With r2SCAN+rVV10, we obtain for MgTe$_{9}$ (C2) a volume of the unit cell (20 atoms) of 663.2 Å³.
With GGA-PBE, we obtain for CsNaS (P4/nmm) a volume of the unit cell (Z = 2) of 186.6 Å³.
Calculations on Li$_{3}$AlGa$_{2}$O$_{6}$ (C2/m) with MACE-MPA-0 (machine-learned potential) yield a volume of the unit cell of 212.0 Å³ and a number of atoms in the cell of 24.
Calculations on Li$_{3}$Ni$_{3}$FeO$_{8}$ (C2/m) with r2SCAN+U yield a volume of the unit cell (30 atoms) of 271.8 Å³.
With r2SCANh, we obtain for Y$_{8}$Sc$_{18}$SnN$_{27}$ (P$\bar{3}$m1) a volume of the unit cell (54 atoms) of 663.7 Å³ and a volume per atom of 12.29 Å³.
With GGA-PBEsol, we obtain for HfRuFeGe (F$\bar{4}$3m) a volume of the unit cell (16 atoms) of 223.2 Å³ and a volume per atom of 13.95 Å³.
With MACE-MPA-0 (machine-learned potential), we obtain for TiTaSi (Pnma) a volume of the unit cell of 193.5 Å³, a number of atoms in the cell of 12 and a volume per atom of 16.12 Å³.
With SevenNet-l3i5 (machine-learned potential), we obtain for ordered VMo$_{0.5}$W$_{0.5}$Pd$_{4}$ (I4/mmm) a volume of the unit cell (24 atoms) of 359.7 Å³.
Calculations on As2Ir2O7 (Fd-3m) with r2SCAN meta-GGA yield a volume of the unit cell (88 atoms) of 977.0 Å³ and a volume per atom of 11.10 Å³.
With r2SCAN+rVV10, we obtain for Ti$_{3}$Te$_{4}$ (C2/m) a volume of the unit cell of 344.7 Å³ and a number of atoms in the cell of 14.
With r2SCAN+U, we obtain for Cu2Be4O5 (C2) a volume of the unit cell of 179.5 Å³ and a number of formula units Z of 2.
Calculations on ordered CaAl$_{2}$Se$_{1.5}$S$_{2.5}$ (P1) with r2SCAN meta-GGA yield a volume of the unit cell (14 atoms) of 326.7 Å³.
Calculations on YGe3 (P-62m) with r2SCAN meta-GGA yield a volume of the unit cell (24 atoms) of 560.6 Å³.
With r2SCAN+rVV10, we obtain for NbAs (Fm-3m) a volume of the unit cell of 144.4 Å³ and a number of atoms in the cell of 8.
Calculations on Ag$_{2}$HgGeTe$_{2}$S$_{2}$ (C2) with MACE-MPA-0 (machine-learned potential) yield a volume of the unit cell of 452.8 Å³, a number of atoms in the cell of 16 and a volume per atom of 28.30 Å³.
With r2SCAN meta-GGA, we obtain for YHfCu$_{2}$Ga$_{2}$ (P$\bar{6}$m2) a volume of the unit cell of 106.0 Å³ and a number of formula units Z of 1.
With GGA-PBE, we obtain for RuWC$_{2}$ (P3m1) a volume of the unit cell of 49.55 Å³ and a number of formula units Z of 1.
Calculations on LaPdGe2Si (I4mm) with r2SCAN meta-GGA yield a volume of the unit cell (Z = 2) of 195.7 Å³.
Calculations on As2S3 (Pnma) with rVV10 yield a volume of the unit cell of 453.2 Å³ and a number of formula units Z of 4.
With r2SCAN+rVV10, we obtain for BaPdS$_{6}$ (P4$_{2}$/m) a volume of the unit cell (16 atoms) of 400.6 Å³ and a volume per atom of 25.04 Å³.
Calculations on CsHfIO$_{6}$ (P2/c) with r2SCAN+rVV10 yield a volume of the unit cell (36 atoms) of 568.8 Å³.
With PET-OMat-S (machine-learned potential), we obtain for SrRhZn (P$\bar{6}$m2) a volume of the unit cell (Z = 1) of 71.27 Å³ and a volume per atom of 23.76 Å³.
With EAM (force field), we obtain for Fe$_{4}$PtPdNi$_{2}$ (Cmmm) a volume of the unit cell (16 atoms) of 193.6 Å³ and a volume per atom of 12.10 Å³.
Calculations on K2InI5 (C2) with AM05 yield a volume of the unit cell of 832.2 Å³, a number of atoms in the cell of 16 and a volume per atom of 52.01 Å³.
Calculations on NaCl-type neodymium mononitride with rev-vdW-DF2 yield a volume of the unit cell of 135.7 Å³ and a number of formula units Z of 4.
Calculations on hexagonal Laves phase Mn2Co3Ge (P63/mmc) with HSE06 hybrid DFT yield a volume of the unit cell (Z = 2) of 161.3 Å³.
Calculations on 2H-gallium(III) arsenide with PW91 yield a volume of the unit cell of 94.76 Å³ and a number of atoms in the cell of 4.
With r2SCAN meta-GGA, we obtain for SrCaGe2TeS3 (Pm) a volume of the unit cell of 211.4 Å³ and a number of atoms in the cell of 8.
With GGA-PBEsol, we obtain for TiCoCuAl (F$\bar{4}$3m) a volume of the unit cell of 201.1 Å³, a number of formula units Z of 4 and a volume per atom of 12.57 Å³.
Calculations on LaSc$_{2}$Ag$_{2}$ (P4/mbm) with r2SCAN meta-GGA yield a volume of the unit cell of 227.5 Å³ and a number of formula units Z of 2.
Calculations on BaPd$_{2}$AsSb (I4/mmm) with GGA-PBEsol yield a volume of the unit cell of 444.0 Å³, a number of atoms in the cell of 20 and a volume per atom of 22.20 Å³.
Calculations on LaPtNiZn (R3m) with HSE06 hybrid DFT yield a volume of the unit cell (hexagonal axes, 12 atoms) of 235.7 Å³ and a volume per atom of 19.64 Å³.